Simulation summary

Formula; Space group; Functional; Electron effective mass m_n* (density of states) [m0]; Effective DOS N_c (T = 300 K) [cm⁻³]; Energy of the next conduction band above the lowest one [eV]; Effective hole mass [m0]; Density-of-states mass m_d* for holes [m0]; N_V (300 K) [cm⁻³]
Na3TlCl4; Pmmm; r²SCAN+rVV10; 0.64; 1.3e+19; 1.08; 0.65; 1.8; 6.1e+19